Computed values

Pt<sub>3</sub>Ge<sub>5</sub> (space group Pmn2<sub>1</sub>); r2SCAN; D<sub>calc</sub> 10.97 g/cm3; decomposition energy (negative if stable) 19 meV/atom; E<sub>coh</sub> 4.92 eV per atom; total DOS at the Fermi energy 0.34 per eV per atom
V<sub>6</sub>CrSi (space group Pm-3); r2SCAN; number of electrons in occupied 3d states per V atom 4.0; barycentre of the filled part of the V 3d band referenced to the Fermi energy -1.56 eV; number of electrons in occupied 3d states per Cr atom 5.1; barycentre of the filled part of the Cr 3d band referenced to the Fermi energy -1.84 eV; number of electrons in occupied 3p states per Si atom 3.2; barycentre of the filled part of the Si 3p band referenced to the Fermi energy -3.67 eV
Sr<sub>2</sub>MnCmO<sub>6</sub> (space group P2<sub>1</sub>/c); r2SCAN+U; ⟨q<sub>Bader</sub>⟩(Sr) 1.62 e; ⟨q<sub>Bader</sub>⟩(Mn) 1.99 e; average QTAIM charge on Cm 2.21 e; ⟨q<sub>Bader</sub>⟩(O) -1.24 e
La<sub>2</sub>Ga<sub>2</sub>IBr (space group P3m1); r2SCAN+rVV10; calculated band gap with SOC 0.00 eV